DFT results

Compound & Symmetry & System & Functional & Remark & Result \\
\hline
(C12H14N2)Cl2 & P-1 & - & HSE06 & - & calculated energy band gap 3.29 eV \\
Cs2VW3O12 & R-3m & - & r2SCAN+U & - & ab-plane effective electron mass 2.8 m0; electron effective mass along [001] 1.2 m0 \\
aluminum monoselenide & P6_3/mmc, no. 194 & - & r2SCAN+rVV10 & - & formation energy -0.82 eV atom⁻¹ \\
Rh2S3 & Pbcn & - & r2SCAN with spin–orbit coupling & The undoped crystal's own electrons and holes change the coefficient by 10 μV/K or more up to 10¹⁹ per cm³ at 600 K and up to 10²⁰ at 900 K, and the second set's often at heavier doping and lower temperature too. Those values hang on the gap, and on giving electrons and holes the same relaxation time. r2SCAN usually makes a gap too narrow & a-axis Seebeck coefficient αa (undoped, T = 300 K) -345 μV K⁻¹; a-axis Seebeck coefficient αa (undoped, T = 600 K) -67 μV K⁻¹; a-axis Seebeck coefficient αa (undoped, T = 900 K) 57 μV K⁻¹; Seebeck coefficient Sb of the undoped material at room temperature 525 μV K⁻¹; Seebeck coefficient Sb of the undoped material at 600 K 112 μV K⁻¹ \\
La2Ir3Ge5 & Ibam, no. 72 & - & r²SCAN & - & density 10.67 g/cm³; decomposition energy (negative if stable) -11 meV/atom; crystal binding energy relative to isolated atoms 5.70 eV atom⁻¹; total DOS at the Fermi energy 0.36 per eV per atom \\
La2AgIn & P4/mmm, no. 123 & - & r²SCAN & - & worst-axis ρ0λ 22.2 ×10⁻¹⁶ Ω m²; spin polarization P of the electric current -17 % \\
Hf4Ru5Sn & P4/mmm, no. 123 & - & r²SCAN & - & unscreened plasma energy of the conduction electrons 2.82 eV; lowest of the three principal unscreened plasma energies 0.79 eV; lowest plasmon excitation energy 15.81 eV; solar energy absorption of an opaque layer 49 %; T_vis of a 10 nm film 23 %; spectral extent of optical hyperbolicity 0.04 eV \\
RbSrCuF6 & Imma, no. 74 & - & r²SCAN & - & volume 16.2 A^3/atom \\
matlockite-type terbium oxychloride & - & - & r2SCAN shifted to the HSE06 gap & - & ordinary index no at 589 nm (E ⊥ c) 2.03; c-axis refractive index at 589 nm 1.98 \\
wurtzite ZnO & P63mc & Ag on Zn's site next to Ga on Zn's site & HSE06 & - & complex binding energy for Fermi level at the valence band maximum (positive = bound) -0.08 eV; complex binding energy for Fermi level in the middle of the gap (positive = bound) 0.56 eV; complex binding energy for Fermi level at the conduction band minimum (positive = bound) 0.56 eV; complex binding energy for neutral pair from neutral constituents (positive = bound) 1.95 eV \\
Hf2SnB & R-3m, no. 166 & - & r²SCAN & - & CIE L* 77; colour parameter a* 2; b* coordinate in CIELAB colour space -1; C* 2 \\
AgInO(SeO4) & C2/c, no. 15 & - & r²SCAN & - & electric field gradient Vzz at Ag -10.6 ×10²¹ V/m²; asymmetry parameter of the electric field gradient at Ag 0.49; electric field gradient Vzz at In -30.9 ×10²¹ V/m²; asymmetry parameter of the electric field gradient at In 0.07; magnitude of CQ(In) 576 MHz; In NQR frequency ν_NQR (highest line) 96.0 MHz \\
YSc2Mg5 & I4/mmm, no. 139 & - & r²SCAN & - & local magnetic moment on Y -0.06 Bohr magnetons; local magnetic moment on Sc 0.22 Bohr magnetons \\
Im-3m Na(100) on Pm-3m PrMg(100) & - & - & r2SCAN+rVV10 & - & work of interfacial separation 0.720 J/m2; shortest nearest-neighbour distance across the interface 3.60 Å; contact potential difference V_CPD 0.0650 eV \\
Ba2Pd6SnB & R-3m, no. 166 & - & r²SCAN & - & calculated Eg^SOC 0.00 eV \\
In4AsPSb2 & Cm & +1.2% shear strain between [010] and [100] & PET-OMat-S (machine-learned potential) & without LO-TO splitting & top zone-centre optical mode 281 cm-1 \\
cyanuric chloride & C2/c, no. 15 & - & r2SCAN+rVV10 & - & B/G 1.91; longitudinal sound velocity 3.34 km s⁻¹; shear wave velocity 1.86 km s⁻¹; average acoustic velocity 2.07 km s⁻¹; TD 241 K; amorphous limit of the lattice thermal conductivity 0.60 W m⁻¹ K⁻¹ \\
Sc2ZrAl6 & P6/mmm, no. 191 & - & r²SCAN & - & volume 18.1 A^3/atom \\
LaIrSb2 & Cmmm, no. 65 & - & r2SCAN+rVV10 & metallic, and in good metals electrons carry most of the heat & B/G 2.31; longitudinal sound velocity 3.99 km s⁻¹; shear wave velocity 2.09 km s⁻¹; average acoustic velocity 2.34 km s⁻¹; TD 238 K; amorphous limit of the lattice thermal conductivity 0.53 W m⁻¹ K⁻¹ \\
LaFeGe & P-1, no. 2 & - & r²SCAN & - & volume 22.3 A^3/atom \\
La4NiBi2 (213) & I-42d, no. 122 & ISPIN = 1 & PBEsol & - & surface energy γ 0.87 J/m2 \\
RbKWS4 & P2_1/m, no. 11 & - & r2SCAN+rVV10 & - & electric field gradient Vzz at Rb 1.04 ×10²¹ V/m²; asymmetry parameter of the electric field gradient at Rb 0.51; magnitude of CQ(Rb) 3.36 MHz; Rb NQR frequency ν_NQR (highest line) 1.75 MHz; electric field gradient Vzz at K -1.32 ×10²¹ V/m²; asymmetry parameter of the electric field gradient at K 0.96 \\
KBiO2 & C2/c, no. 15 & hole carriers & r2SCAN with spin–orbit coupling & - & (S²σ/τ)_max at room temperature subject to abs(S) ≥ 100 μV/K 8.7 ×10¹⁰ W/(m K² s) \\
Al2W3O12 & Pbcn & - & r²SCAN & - & atomization energy per atom with SOC 6.35 eV atom⁻¹ \\